{"formula": "Mn2Al2Ge", "sg": "P-3m1", "xc": "DFT-PBEsol", "lowest optical phonon at the zone centre (negative if imaginary) [cm⁻¹]": 49.52}
{"formula": "NaCuSe", "sg": "P4/nmm", "xc": "r2SCAN shifted to the HSE06 gap", "computed onset above band gap [eV]": 0.02, "onset of direct absorption at 10 per μm [eV]": 2.81, "direct absorption at 589 nm [per μm]": 5.4, "efficiency of an ideal solar cell 0.5 μm thick by direct absorption [%]": 31.4}
{"formula": "lautite (CuAsS)", "case": "n-type conduction", "xc": "HSE06+SOC", "highest power factor over relaxation time (with a coefficient of at least 100 microvolt per K, 300 K) [×10¹⁰ W/(m K² s)]": 15}
{"formula": "CdZnSi2P4", "sg": "I-4", "xc": "DFT (r2SCAN)", "electron mass (in the ab plane) [m_e]": 0.34, "electron mass (along c) [m_e]": 0.95}
{"formula": "C17H10Br2F2N6", "sg": "P2_1/m", "xc": "DFT (r2SCAN)", "r2SCAN gap without the coupling [eV]": 2.77}
{"formula": "Ta3Cr8Al", "sg": "P3m1", "xc": "DFT (r2SCAN)", "elastic constant (C11) [GPa]": 383, "elastic constant (C12) [GPa]": 179, "elastic constant (C13) [GPa]": 172, "elastic constant (C33) [GPa]": 385, "elastic constant (C44) [GPa]": 77.7, "elastic constant (C14) [GPa]": 2.0}
{"formula": "La2PdS5", "sg": "Pnma", "case": "NSP calculation", "xc": "r2SCAN+rVV10", "volume [Å³ per atom]": 23}
{"formula": "ZrTi2Pd4As4", "sg": "Pm", "xc": "DFT (r2SCAN)", "elastic constant (C44) [GPa]": 48.9, "elastic constant (C55) [GPa]": 47.5, "elastic constant (C66) [GPa]": 72.6, "elastic constant (C15) [GPa]": -1.3, "elastic constant (C25) [GPa]": 2.5, "elastic constant (C35) [GPa]": 3.8}
{"formula": "thortveitite-type erbium disilicate", "xc": "DFT (r2SCAN)", "remark": "4f levels left out", "energy above hull [meV/atom]": 0.0, "density [g/cm³]": 5.97, "experiment": "density 5.81 g/cm³ (type C (monoclinic), powder, X-ray density)"}
{"formula": "CrAlF6", "sg": "P4/mmm", "case": "↑↑↓ spin order", "xc": "DFT-PBEsol", "computed band gap [eV]": 1.3}
{"formula": "DyPt4In4", "sg": "P6_3/mmc", "xc": "DFT (r2SCAN)", "resistivity rise at 300 K [% per K]": 0.35, "resistivity at 77 K [μΩ cm]": 3.0, "resistivity of 8nm wire along best of three axes at 300 K [μΩ cm]": 22, "current weighted mean free path at 300 K [nm]": 10, "Drude lifetime at 300 K [fs]": 13, "electronic thermal conductivity by Wiedemann Franz at 300 K [W/(m K)]": 50}
{"formula": "Ta2Nb5Co6", "sg": "R-3m", "xc": "DFT (r2SCAN)", "hydrostatic bulk modulus [GPa]": 159}
{"formula": "La8CoNi2Ru", "sg": "P2/m", "xc": "DFT (r2SCAN)", "electrons per atom (filled shells, La 5d)": 2.2, "band centre from the Fermi level (filled shells, La 5d) [eV]": -1.60, "electrons per atom (filled shells, La 4f)": 0.2, "band centre from the Fermi level (filled shells, La 4f) [eV]": -1.63, "electrons per atom (filled shells, Co 3d)": 7.9, "band centre from the Fermi level (filled shells, Co 3d) [eV]": -1.71}
{"formula": "AlGeSe3", "sg": "P-31m", "xc": "r2SCAN+rVV10", "electron effective mass [electron masses]": 0.18}
{"formula": "Ba3OsN3", "sg": "P6_3/m", "xc": "hybrid DFT (HSE06)", "computed band gap [eV]": 0.5}
{"formula": "Cs2BeF4 (cesium tetrafluoroberyllate)", "sg": "Pnma", "xc": "DFT (r2SCAN)", "energy above hull [meV/atom]": 0.0, "cohesive energy [eV/atom]": 4.55, "density [g/cm³]": 4.36}
{"formula": "Ra2AmF8", "sg": "C2/m", "xc": "DFT (r2SCAN)", "energy above hull [meV/atom]": 0.0, "cohesive energy [eV/atom]": 5.00, "density [g/cm³]": 7.72, "formation energy with spin-orbit coupling [eV/atom]": -3.918}
{"formula": "Mg14VZn", "sg": "Amm2", "xc": "DFT (r2SCAN)", "states at the Fermi level [per eV per atom]": 0.33}
{"formula": "Y3PdPtAgIn3", "sg": "P-6", "xc": "DFT (r2SCAN)", "field gradient Vzz (Ag) [×10²¹ V/m²]": 5.61, "field gradient's asymmetry (Ag)": 0.00, "field gradient Vzz (In) [×10²¹ V/m²]": -10.7, "field gradient's asymmetry (In)": 0.38, "quadrupole coupling size (In) [MHz]": 200, "highest NQR line (In) [MHz]": 32.9}
{"formula": "InIr3S6", "sg": "I41/amd", "xc": "r2SCAN+rVV10", "density [g/cm³]": 7.51, "energy above competing phases [meV/atom]": 45, "cohesive energy [eV/atom]": 4.90}
{"formula": "Zr3TiRh2", "sg": "P4mm", "xc": "DFT (r2SCAN)", "electrons outside the atoms per formula unit": 0.24}
{"formula": "La4PBr5", "sg": "C2/m", "xc": "r2SCAN+rVV10", "formation energy [eV per atom]": -2.0}
{"formula": "Zn2SiF6", "sg": "Pa-3", "xc": "hybrid DFT (HSE06)", "computed band gap [eV]": 5.5}
{"formula": "NiAu", "sg": "R-3m", "case": "in the PtAu lattice", "xc": "MS-B86bl", "magnetic moment [μB per atom]": 0.4}